Simulation summary

formula, symmetry, case, method, remark, result
orthorhombic As1 P1 Sr2 Zn1, Cmc2₁, -, r2SCAN meta-GGA, -, energy of formation -1.14 eV per atom
cubic Cu6 Nb1 Se8 Ta1, F-43m, Ni replacing Nb (Ni_{Nb}), HSE06 hybrid DFT, -, transition level above valence band (+1/0) 0.08 eV; transition level below conduction band (+1/0) 2.22 eV; transition level above valence band (0/-1) 0.96 eV; transition level below conduction band (0/-1) 1.34 eV; transition level above valence band (-1/-2) 1.76 eV; transition level below conduction band (-1/-2) 0.54 eV
tetragonal Mg1 Ni1 O2, I4₁/amd, "biaxial ε∥ = +2%, (001) plane", DFT (PBEsol), not the ground state, lowest optical phonon at the zone centre (negative if imaginary) 178.9 cm⁻¹
orthorhombic Cr2 Mo1 O8, Cmm2, -, r2SCAN+U+rVV10, -, bulk modulus 73 GPa
triclinic Nb1 O7 Sb3, P-1, -, r2SCAN+rVV10, -, bulk modulus 41 GPa
rhombohedral Ga1 La1 Ni2, R-3m, -, r2SCAN meta-GGA, -, mean Bader charge (La) 1.40 e; mean Bader charge (Ni) -0.63 e; mean Bader charge (Ga) -0.13 e
orthorhombic Al1 As5 B2 Ga2, Imm2, -, MACE-MPA-0 (machine-learned potential), without LO-TO splitting, top optical phonon 425 cm⁻¹
CaNbO2N, Pmc21, -, r2SCAN shifted to the HSE06 gap, -, refractive index at long wavelengths 2.44; electronic permittivity 5.97; refractive index at 589 nm 2.59; birefringence at long wavelengths 0.332; birefringence at 589 nm 0.448; Abbe number 12
orthorhombic Cu2 Mg1 Sr1, Pmmn, -, r2SCAN meta-GGA, -, mean Bader basin volume (Sr) 22.6 Å³; mean Bader basin volume (Mg) 11.0 Å³; mean Bader basin volume (Cu) 29.1 Å³
orthorhombic Cu1 Ir2 Si3 Sr2, Amm2, -, r2SCAN meta-GGA, -, permittivity at 633 nm (ε1) 1.7; permittivity at 633 nm (ε2) 15
orthorhombic Pt5 V1, Cmmm, -, r2SCAN meta-GGA, -, volume 14.9 Å³ per atom
(101) orthorhombic platinum digermanide surface, Pnnm, "Ge-terminated, with Pt beneath", r2SCAN meta-GGA, -, outer atoms move out from slab middle (Ge) -0.18 Å
cubic TiC(100)/orthorhombic Pd₇Se₄(010) interface, -, -, r2SCAN+rVV10, -, work of separation 1.90 J/m²; shortest distance across 2.00 Å; contact potential -0.41 eV
orthorhombic B10 Co1 La2, Pbam, -, r2SCAN meta-GGA, -, elastic constant (C44) 136 GPa; elastic constant (C55) 134 GPa; elastic constant (C66) 202 GPa
monoclinic barium orthotellurate, P2₁/c, -, r2SCAN meta-GGA, -, elastic constant (C44) 25.8 GPa; elastic constant (C55) 25.7 GPa; elastic constant (C66) 55.1 GPa; elastic constant (C15) -6.3 GPa; elastic constant (C25) 11.7 GPa; elastic constant (C35) -8.2 GPa
orthorhombic Cr1 Li2 O3, Fddd, -, r2SCAN+U, -, largest altermagnetic splitting 0.22 eV; mean altermagnetic splitting 0.054 eV; lead of the best altermagnetic order over the best other 4.5 meV per magnetic atom
BaPt2P3, P21/c, at 600 K, r2SCAN meta-GGA, -, lattice thermal conductivity (a) 1.5 W/(m K); lattice thermal conductivity (b) 1.4 W/(m K); lattice thermal conductivity (c) 1.1 W/(m K)
Na2Sc2PaSe6, C2/m, -, r2SCAN+rVV10, -, electron density of states mass 1.4 m_e; effective density of conduction states at 300 K 4.3e+19 per cm³; distance to the next conduction band of its spin 0.12 eV; distance to the conduction bottom of the other spin 0.09 eV; hole mass 46 m_e; hole density of states mass 13 m_e
(110) tetragonal F2 Mn1 Sr2 Te2 surface, P-4m2, "Sr₂Te₂-terminated, with MnF₂ beneath, from the bulk band edges", r2SCAN meta-GGA, -, surface electron affinity 2.86 eV
tetragonal WO3, P4/ncc, holes, r2SCAN + spin-orbit coupling, "The undoped crystal's own electrons and holes change the coefficient by 10 μV/K or more up to 10¹⁸ per cm³ at 900 K, and the second set's often at heavier doping and lower temperature too. Those values hang on the gap, and on giving electrons and holes the same relaxation time. r2SCAN usually makes a gap too narrow. HSE06 gives these bands a gap of 2.33 eV", Seebeck coefficient at 600 K (doping 1e+18 per cm³) 864 μV/K; Seebeck coefficient at 600 K (doping 1e+19 per cm³) 665 μV/K; Seebeck coefficient at 600 K (doping 1e+20 per cm³) 467 μV/K; Seebeck coefficient at 600 K (doping 1e+21 per cm³) 270 μV/K
LaB₆ in contact with InGaP₂(110), -, -, r2SCAN with HSE06 band edges, this method failed its lab check, electron barrier 0.58 eV; hole barrier 1.15 eV
CdHfN2, R-3m, on the lattice of MgHfN2, DFT (PBEsol), -, lowest optical phonon at the zone centre (negative if imaginary) 104.1 cm⁻¹
trigonal O6 Ru2 Sr1, P-31m, ruthenium 3d5/2 core state, HSE06 hybrid DFT, -, binding energy from the valence band top 280.54 eV
trigonal Ba6 Ni1 Pd1, P-31c, -, r2SCAN meta-GGA, -, magnetisation 0.014 T; spin polarisation at Fermi level -14 %
hexagonal Mg3 Pt1, P6₃cm, -, r2SCAN meta-GGA, -, elastic constant (C11) 121 GPa; elastic constant (C12) 57.3 GPa; elastic constant (C13) 51.5 GPa; elastic constant (C33) 119 GPa; elastic constant (C44) 22.2 GPa
RuC, F-43m, -, "G0W0 from r2SCAN, before the exciton", -, "calculated band gap by G0W0, before the exciton 0.77 eV"
tetragonal Mg1 Pd3 Sc4, P4/mmm, -, r2SCAN meta-GGA, -, energy of formation -0.67 eV per atom
γ-Rh₂Zn₁₁, -, "neutral Rh-site vacancy (V_{Rh}), Rh-rich conditions", r2SCAN meta-GGA, -, unrelaxed formation energy 2.17 eV; change of net moment 0.0 μB
AgBi3S5, C2/m, "(010) surface, ending in AgBi3S5 over AgBi3S5, from the bulk band edges", r2SCAN meta-GGA, -, surface ionization energy 4.93 eV
monoclinic Ag2 Ge1 Hg1 S2 Te2, C2, mobile electrons, r2SCAN + spin-orbit coupling, "The undoped crystal's own electrons and holes change the coefficient by 10 μV/K or more up to 10¹⁸ per cm³ at 600 K and up to 10¹⁹ at 900 K, and the second set's often at heavier doping and lower temperature too. Those values hang on the gap, and on giving electrons and holes the same relaxation time. r2SCAN usually makes a gap too narrow. HSE06 gives these bands a gap of 0.75 eV", Seebeck coefficient at 300 K (doping 1e+18 per cm³) -215 μV/K; Seebeck coefficient at 300 K (doping 1e+19 per cm³) -76 μV/K; Seebeck coefficient at 300 K (doping 1e+20 per cm³) -54 μV/K
monoclinic Cd2 S1 Se3, Cm, -, r2SCAN+rVV10, -, volume 24.5 Å³ per atom
orthorhombic C₂H₂CdIN₃S, Pbcn, -, r2SCAN+rVV10 shifted to the HSE06 gap, -, refractive index at long wavelengths 1.96; electronic permittivity 3.85; refractive index at 589 nm 2.02; birefringence at long wavelengths 0.145; birefringence at 589 nm 0.163; Abbe number 21